Computed values

cubic CCo$_{3}$Ga [Pm$\bar{3}$m]
functional: HSE06 hybrid DFT
unit cell volume: 49.51 Å³
number of formula units Z: 1

triclinic Fe$_{9}$O$_{24}$Ti$_{7}$ [P1]
functional: r²SCAN+U
unit cell volume (40 atoms): 421.6 Å³

cubic CoTa [Pm$\bar{3}$m]
functional: DFT (PBE)
remark: not the ground state
unit cell volume (Z = 1): 29.17 Å³

tetragonal PbSiSn$_{2}$ [I$\bar{4}$2d]
functional: HSE06 hybrid DFT
unit cell volume (Z = 4): 512.4 Å³
volume per atom: 32.03 Å³

cubic Pd$_{2}$YZn [Fm$\bar{3}$m]
functional: DFT (PBEsol)
unit cell volume (Z = 4): 276.1 Å³

tetragonal hafnium germanate [I4$_{1}$/a]
functional: r2SCAN meta-GGA
unit cell volume (Z = 4): 246.1 Å³

hexagonal La$_{6}$PtZn$_{2}$ [P$\bar{6}$2m]
functional: DFT (PBEsol)
unit cell volume: 248.4 Å³
number of atoms in the cell: 9

MgCu2-type V$_{2}$Zr
functional: vdW-DF2
unit cell volume (Z = 8): 420.7 Å³
volume per atom: 17.53 Å³

trigonal ordered Cd$_{0.5}$Zn$_{0.5}$S$_{0.5}$Se$_{0.5}$ [P3m1]
functional: PET-MAD-S 1.6 (machine-learned potential)
unit cell volume (8 atoms): 192.0 Å³

kyanite (Al$_{2}$O$_{5}$Si)
functional: r2SCAN meta-GGA
unit cell volume (Z = 4): 293.4 Å³

rhombohedral InNTi$_{2}$ [R3m]
functional: DFT (PBEsol)
unit cell volume (hexagonal axes): 168.4 Å³
number of atoms in the cell: 12

rhombohedral F$_{2}$NaTl [R$\bar{3}$m]
functional: DFT (PBEsol)
unit cell volume (hexagonal axes, 12 atoms): 195.0 Å³